DFT results

Q: What does DFT-r2SCAN give for CaNi6As4 (P-6m2)?
A: The distance to the convex hull is 61 meV atom⁻¹, the atomization energy per atom is 4.21 eV per atom, the DOS(EF) is 0.51 per eV per atom, the unrenormalized Sommerfeld coefficient γ0 is 13.2 mJ/(mol K²) and the D_calc is 7.64 g/cm3.